Calculated properties

We ran MACE-MPA-0 (machine-learned potential) on bismuth antimonate (#88) and found that its cell volume V (24 atoms) is 335.8 Å³. When InGa₂AlO₆ (#148) is calculated with DFT-LDA, the cell volume V (hexagonal axes) is 308.7 Å³ and the number of formula units Z is 3. When WRu (#187) is calculated with DFT (r2SCAN), the cell volume V (2 atoms) is 29.42 Å³ and the volume per atom is 14.71 Å³. We ran DFT (r2SCAN) on CaAs₂P (#2) and found that its cell volume V is 179.4 Å³ and its number of atoms in the cell is 8. When TaNbPd₂ (#99) is calculated with DFT (r2SCAN), the cell volume V is 65.88 Å³, the number of formula units Z is 1 and the volume per atom is 16.47 Å³. When Pt₂AsP₃ (#4) is calculated with hybrid DFT (HSE06), the cell volume V is 191.2 Å³, the number of formula units Z is 2 and the volume per atom is 15.94 Å³. When WMoRuCo5 (Amm2) is calculated with DFT (PBEsol), the cell volume V (16 atoms) is 185.8 Å³. We ran HSE06+D3(BJ) on niobium tetrafluoride (#139) and found that its cell volume V is 133.9 Å³, its number of atoms in the cell is 10 and its volume per atom is 13.39 Å³. We ran DFT (PBEsol) on Mg₄Pt₂PdCu (#166) and found that its cell volume V (hexagonal axes) is 367.7 Å³ and its number of formula units Z is 3. We ran DFT (PBEsol) on TaRuNiPt (#47) and found that its cell volume V is 55.49 Å³ and its number of atoms in the cell is 4. We ran DFT (PBEsol) on Pb2MgSn2S5 (R-3m) and found that its cell volume V (hexagonal axes, Z = 3) is 700.8 Å³. When Zr₂Ta₂C₃ (#12) is calculated with DFT (r2SCAN), the cell volume V is 191.1 Å³ and the number of formula units Z is 2.